Computed values

* Ga6Te4SeS (Cm): MACE-MPA-0+D3(BJ) (machine-learned potential) cell volume (24 atoms) 654.2 Å³, volume per atom 27.26 Å³
* hexagonal RhCo<sub>2</sub> (P-6m2): MACE-MPA-0 (machine-learned potential) volume of the unit cell (12 atoms) 148.0 Å³, volume per atom 12.33 Å³
* cubic Na<sub>7</sub>VO<sub>6</sub> (P2<sub>1</sub>3): r2SCAN unit-cell volume (Z = 4) 779.0 Å³, volume per atom 13.91 Å³
* SnGeSe2 (R-3m): PET-OMat-S (machine-learned potential) unit cell volume (hexagonal axes, 12 atoms) 302.4 Å³
* orthorhombic TaAlB<sub>4</sub> (Pmmm): LAK unit cell volume 53.15 Å³, number of atoms in the cell 6
* orthorhombic PdAuSn<sub>8</sub> (C222): PBE volume of the conventional unit cell (Z = 2) 512.6 Å³
* tetragonal silver antimony sulfide (P4mm): MACE-MPA-0 (machine-learned potential) unit cell volume (4 atoms) 93.52 Å³
* CuAu-ordered InGaSb<sub>2</sub>: LDA unit cell volume 124.2 Å³, number of formula units Z 1
* rhombohedral NiPtF<sub>6</sub> (R-3): SevenNet-0 (machine-learned potential) unit cell volume (hexagonal axes) 309.3 Å³, number of formula units Z 3, volume per atom 12.89 Å³
* anatase-type zirconia (I4<sub>1</sub>/amd): rigid-ion Morse (force field) conventional cell volume 171.0 Å³, number of atoms in the cell 12
* SrNb2Au2 (I4/mmm): r2SCAN unit-cell volume 221.3 Å³, number of atoms in the cell 10, volume per atom 22.13 Å³
* orthorhombic UCrC<sub>2</sub> (Pnma): r2SCAN unit cell volume (Z = 4) 187.5 Å³
* RbNbO3 (P4mm): PBEsol cell volume 79.87 Å³, number of formula units Z 1
* trigonal Ag<sub>4</sub>NiTe<sub>4</sub> (P-3m1): r2SCAN+rVV10 volume of the unit cell (Z = 1) 229.0 Å³
* tetragonal Ag<sub>2</sub>AuAl (P4/mmm): MS1 volume of the conventional unit cell 65.59 Å³, number of atoms in the cell 4
* Mn3FeSn2F12 (C2): SevenNet-l3i5 (machine-learned potential) unit-cell volume 563.5 Å³, number of atoms in the cell 36
* monoclinic PtTi<sub>5</sub>O<sub>12</sub> (P2/c): r2SCAN+U volume of the unit cell (36 atoms) 373.0 Å³
* ReCl3 (R-3m): r2SCAN+rVV10 cell volume V (hexagonal axes) 1835 Å³, number of atoms in the cell 72
* CaTaN2 (P63/mmc): r2SCAN unit-cell volume (Z = 2) 95.76 Å³, volume per atom 11.97 Å³
* tetragonal Rh<sub>2</sub>PdAuNi<sub>4</sub>Ge<sub>4</sub> (I4mm): PET-OMAD-S (machine-learned potential) volume of the conventional unit cell (24 atoms) 316.8 Å³
* tetragonal HfGeSi<sub>4</sub>N<sub>8</sub> (I-4): PET-MAD-S 1.6 (machine-learned potential) unit-cell volume (28 atoms) 299.3 Å³, volume per atom 10.69 Å³
* hexagonal Zr<sub>5</sub>BSb<sub>3</sub> (P6<sub>3</sub>/mcm): r2SCAN unit cell volume 361.6 Å³, number of formula units Z 2, volume per atom 20.09 Å³
* trigonal CaZn<sub>5</sub>O<sub>6</sub> (P31m): PET-MAD-S 1.6+D3(BJ) (machine-learned potential) unit cell volume 149.1 Å³, number of formula units Z 1
* Ga2Te5 (C2/m): HSE06+D3 cell volume 1242 Å³, number of atoms in the cell 42
* monoclinic Cd<sub>4</sub>SiS<sub>6</sub> (Cc): PBEsol unit cell volume 992.6 Å³, number of formula units Z 4
* cubic In<sub>3</sub>NbTe<sub>4</sub> (I-43m): r2SCAN+rVV10 cell volume V 544.5 Å³, number of formula units Z 2
* GeH4 (C2/c): r2SCAN+rVV10 unit cell volume (Z = 8) 362.8 Å³
* tetragonal Rb<sub>5</sub>OI<sub>2</sub>Br (P4mm): r2SCAN+rVV10 volume of the conventional unit cell 361.3 Å³, number of atoms in the cell 9
* tetragonal Ag<sub>5</sub>Zn<sub>4</sub>In (P4/mmm): r2SCAN unit cell volume (10 atoms) 164.1 Å³, volume per atom 16.41 Å³
* CoCu3Al4 (P4/mmm): r2SCAN unit cell volume (8 atoms) 100.2 Å³
* tetragonal MnFe<sub>2</sub>Ni<sub>9</sub> (P4/mmm): r2SCAN volume of the unit cell 131.5 Å³, number of atoms in the cell 12
* tetragonal LiAg<sub>5</sub>Sb<sub>2</sub>O<sub>8</sub> (P-4): AM05 volume of the unit cell 234.6 Å³, number of formula units Z 1, volume per atom 14.66 Å³